Calculated properties

Compound	Space group	Functional	Result
FeB-type hafnium monosilicide	-	PET-MAD-S 1.6 (machine-learned potential)	volume of the unit cell (Z = 4) 135.5 Å³
Pa₂Rh₆B	Fm3̄m	r2SCAN	volume of the unit cell (36 atoms) 552.2 Å³
Cd₃PbSTe₃	P3m1	BEEF-vdW	volume of the unit cell 295.9 Å³; number of atoms in the cell 8
MnFeNiGa	F-43m	r2SCAN	volume of the unit cell (16 atoms) 186.9 Å³
wolfram	Cccm	OFR2	volume of the unit cell 194.0 Å³; number of atoms in the cell 12; volume per atom 16.16 Å³
AuPbSb	P6₃mc	r2SCAN+rVV10	volume of the unit cell (6 atoms) 161.4 Å³; volume per atom 26.90 Å³
SnGeBi₂Te₅	P1	PET-OMAD-S (machine-learned potential)	volume of the unit cell (Z = 1) 290.7 Å³
InAl₂As₃	Imm2	GFN1-xTB (tight binding)	volume of the unit cell (Z = 2) 273.8 Å³
HfFeNiSi₂	I4̄m2	AM05	volume of the unit cell 131.5 Å³; number of formula units Z 2
Cs2VIBr5	I4mm	r2SCAN+U+rVV10	volume of the unit cell (18 atoms) 619.6 Å³
La₂Pd₂Au₃	C2/m	PET-OMAD-S (machine-learned potential)	volume of the unit cell (Z = 2) 295.7 Å³
trivanadium pentoxide	Cc	r2SCAN+U	volume of the unit cell (Z = 4) 329.6 Å³
TiIrCoGe	I4̄m2	SevenNet-l3i5 (machine-learned potential)	volume of the unit cell 108.9 Å³; number of atoms in the cell 8
TiTaNb	P3m1	MS1	volume of the unit cell (3 atoms) 52.50 Å³; volume per atom 17.50 Å³
Nd₃Mn₃Fe₈B₄	P6/mmm	r2SCAN	volume of the unit cell 241.0 Å³; number of formula units Z 1; volume per atom 13.39 Å³
BaEu₂NiO₅	Immm	PBEsol	volume of the unit cell (18 atoms) 245.4 Å³
ThCu2GeSi	I4mm	r2SCAN	volume of the unit cell 170.2 Å³; number of formula units Z 2
BaLaZnFeO₅	P4mm	HSE06	volume of the unit cell 123.2 Å³; number of formula units Z 1; volume per atom 13.69 Å³
W2TiSi2C5	P3m1	HSE06	volume of the unit cell (10 atoms) 118.0 Å³; volume per atom 11.80 Å³
Mg4Pt5Al	P4/mmm	PBEsol	volume of the unit cell (10 atoms) 151.5 Å³
Cs₄MgBiP	R3m	PBE	volume of the unit cell (hexagonal axes) 1130 Å³; number of formula units Z 3; volume per atom 53.81 Å³
MoGeSi	I4mm	LDA	volume of the unit cell 82.78 Å³; number of formula units Z 2
Ti₁₆Si₃₁As	C2	r2SCAN	volume of the unit cell (Z = 2) 1345 Å³; volume per atom 14.01 Å³
Ce₂CdSb₄	P4̄m2	r2SCAN	volume of the unit cell 207.8 Å³; number of atoms in the cell 7